DFT results

We ran r2SCAN+rVV10 on trigonal NaPbLaCl6 in P-31c and found that its occupation n_6s per Pb atom is 2.0, its VBM-referenced center of mass of the occupied Pb 6s partial DOS is -5.76 eV, its occupation n_6p per Pb atom is 1.2, its occupation n_5d per La atom is 1.5, its occupation n_4f per La atom is 0.2 and its VBM-referenced center of mass of the occupied La 4f partial DOS is -1.30 eV.
When La2YInO in P4/mmm is calculated with r2SCAN+rVV10, the occupation n_5s per In atom is 1.1, the EF-referenced center of mass of the occupied In 5s partial DOS is -5.55 eV, the occupation n_5p per In atom is 2.2, the EF-referenced center of mass of the occupied In 5p partial DOS is -1.61 eV, the occupation n_2p per O atom is 4.7 and the EF-referenced center of mass of the occupied O 2p partial DOS is -5.76 eV.
When a freestanding sheet of triclinic CuV2F12 in P-1 (2 layers) is calculated with rVV10, the cleavage energy Ecl is 0.24 J m-2.
We ran PET-OMAD-S+D3(BJ) (machine-learned potential) on trigonal In3Al3Sb2As4 in P3m1 (remark: without LO-TO splitting) and found that its highest optical phonon frequency at Γ is 365 cm-1.
When CB electrons in tetragonal BaLa2PtO5 in P4/mbm is calculated with HSE06 + SOC, the Seebeck coefficient S at room temperature and doping concentration 1e+18 cm⁻³ is -500 uV/K, the Seebeck coefficient S at room temperature and doping concentration 1e+19 cm⁻³ is -304 uV/K, the Seebeck coefficient S at room temperature and doping concentration 1e+20 cm⁻³ is -129 uV/K and the Seebeck coefficient S at room temperature and doping concentration 1e+21 cm⁻³ is -38 uV/K.
When orthorhombic TiWGe in Pnma is calculated with DFT-r2SCAN, the volume-normalized absorption cross section of a small nanosphere in water (400–700 nm) is 12 μm²/μm³ and the volume-normalized absorption cross section of a small nanosphere in water (700–1350 nm) is 4.9 μm²/μm³.
We ran DFT-r2SCAN on δ′-NbN in P63/mmc and found that its relative change in cell parameter a (%) for a relative volume change of 1% is 0.33 and its percent change in lattice parameter c per 1% change in volume is 0.33.
When cubic RbTcF6 in Fm-3m is calculated with r2SCAN+rVV10 (remark: doubtful: the average over energy may be far from the value at the Fermi level itself, and can even change the other way), the DOS near EF (about ±0.2 eV) is 2.073 states/eV per atom.
We ran r2SCAN+rVV10 on La4PtSe2S in P2/m and found that its occupation n_5d per La atom is 2.1, its EF-referenced center of mass of the occupied La 5d partial DOS is -2.90 eV, its occupation n_4f per La atom is 0.2, its EF-referenced center of mass of the occupied La 4f partial DOS is -2.76 eV, its occupation n_5d per Pt atom is 8.9 and its EF-referenced center of mass of the occupied Pt 5d partial DOS is -3.64 eV.
We ran DFT-r2SCAN on hexagonal Y3Mg3IrCuAl in P-6 and found that its volume is 22.0 Å³ per atom.
We ran DFT-PBEsol on CsTlCu2Br2Cl2 in C2 and found that its mean high-frequency relative permittivity is 3.740 and its long-wavelength index of refraction (isotropic average) is 1.934.
We ran DFT-r2SCAN on the (110) surface of Cu2In2Se3S in C2 and found that its specific surface energy is 0.44 J m-2.
We ran HSE06 + SOC on free holes in hexagonal InMo3Se3 in P63/m and found that its Seebeck coefficient S at room temperature and doping concentration 1e+18 cm⁻³ is 9 uV/K, its Seebeck coefficient S at room temperature and doping concentration 1e+19 cm⁻³ is 14 uV/K and its Seebeck coefficient S at room temperature and doping concentration 1e+20 cm⁻³ is 12 uV/K.
We ran DFT-r2SCAN on VIr2Al8 in Immm and found that its ρ × λ (worst axis) is 103 ×10⁻¹⁶ Ω m².
We ran DFT-r2SCAN on cubic La12Ni6Al in Im-3 and found that its mean Bader atomic volume of lanthanum is 28.6 Å³, its mean Bader atomic volume of nickel is 22.7 Å³ and its mean Bader atomic volume of aluminum is 42.5 Å³.
We ran r2SCAN+U on YMoO3 in Pnma and found that its volume is 12.4 Å³ per atom.